formula	space group	functional	maximum electronic contribution to the Pockels coefficient [pm/V]
SnSrBaSe4	Ama2, orthorhombic	r2SCAN and r2SCAN+rVV10	3.93
Ta2SnSrO7	I-4m2, tetragonal	DFT-r2SCAN	0.50